| crystal | space group | theory | highest polar LO phonon frequency [cm-1] |
|---|---|---|---|
| O4 W1 Y1 | C2 | r2SCAN+U and HSE06 | 857 |
| F5 O2 Y3 | Pnma | r2SCAN | 626 |
| Mn1 P2 S6 | C2 | r2SCAN+rVV10 and HSE06 | 593 |
| F4 La1 Rb1 | Pnma | r2SCAN | 411 |